Computed values

Formula	Space group	Method	Elastic modulus c11 [GPa]	Elastic modulus c12 [GPa]	Elastic modulus c13 [GPa]	Elastic modulus c22 [GPa]	Elastic modulus c23 [GPa]	Elastic modulus c33 [GPa]
MgNiAu2O6	C2/c	r2SCAN+U	240	94.3	103	133	95.9	203